First-principles data

Formula, Space group, Functional, R(450 nm) [%], R(550 nm) [%], R(633 nm) [%], R(650 nm) [%]
Ni8B2As, "C2/m, No. 12", r2SCAN, 53, 58, 61, 62
Zr2TiNbN, "P4/mmm, No. 123", r2SCAN, 49, 55, 56, 57
Ca3Pd2Al9, "Immm, No. 71", r2SCAN, 57, 57, 60, 60
Mg9InBi2, "P4/mmm, No. 123", r2SCAN, 76, 71, 70, 69
Ru6PdP4, "P-6m2, No. 187", r2SCAN, 49, 53, 54, 53
CaZrSb, "P4/nmm, No. 129", r2SCAN+rVV10, 39, 36, 34, 38
Y4MgSe5, "I4/m, No. 87", r2SCAN, 9, 48, 61, 63
CuAu4, "I4/mmm, No. 139", r2SCAN, 47, 59, 76, 80
EuCuOSe, "P4/nmm, No. 129", r2SCAN, 20, 16, 18, 18
ordered TiGe1.5Si0.5, "C222_1, No. 20", r2SCAN, 54, 50, 51, 51
Pt5Zn4Al, "P4/mmm, No. 123", r2SCAN, 46, 54, 59, 60
Y5ScIn6, "Immm, No. 71", r2SCAN, 60, 59, 59, 59
SrAg2Zn2, "I4/mmm, No. 139", r2SCAN, 77, 79, 79, 79
V2MnRu, "Fm-3m, No. 225", r2SCAN, 54, 59, 59, 59
La6Mg4Pd13, "Im-3m, No. 229", r2SCAN, 43, 51, 51, 50
ordered SrPd2As1.5P0.5, "P-4m2, No. 115", r2SCAN, 30, 54, 63, 66